Ba7BiSb2O2 (I4/mmm) by DFT-PBEsol -> DOS within ~0.4 eV of E_F 0.483 states/eV per atom
MnFe3Rh12 (P4/mmm) by DFT (r2SCAN) -> magnetization 0.49 T, spin polarization ratio at the Fermi level -20 %